First-principles data

At the r2SCAN level, interstitial C in In2AlN3 [Cmc21] shows a volume that one added C atom takes up of 15.3 Å³ and a change of the cell's net moment with one C atom added of 1.93 μB.